Simulation summary

According to PBEsol, Cu₈In₂Sb (C2/m) has a unit cell volume of 320.5 Å³, a number of atoms in the cell of 22 and a volume per atom of 14.57 Å³.
According to PBEsol, O₆Os₂Rb (Fd-3m) has a unit cell volume of 1032 Å³ and a number of formula units Z of 8.
At the PET-OMat-S (machine-learned potential) level, 4H-silicon carbide (P6₃mc) shows a unit-cell volume of 83.93 Å³ and a number of formula units Z of 4.
At the PET-OMat-S (machine-learned potential) level, hexagonal germanium dioxide shows a unit cell volume of 129.5 Å³ and a number of atoms in the cell of 9.
According to r²SCAN+rVV10, F₈HfPd (C2/m) has a cell volume V (Z = 2) of 250.2 Å³ and a volume per atom of 12.51 Å³.
According to r²SCAN+rVV10, KHgF (P4/nmm) has a unit cell volume of 138.2 Å³, a number of formula units Z of 2 and a volume per atom of 23.03 Å³.
According to r²SCAN, GeTeTl₂ (I-42d) has a unit-cell volume of 564.0 Å³, a number of atoms in the cell of 16 and a volume per atom of 35.25 Å³.
According to r²SCAN+rVV10, AgBi₂InSe₅ (Cmc2₁) has a unit cell volume (36 atoms) of 977.8 Å³ and a volume per atom of 27.16 Å³.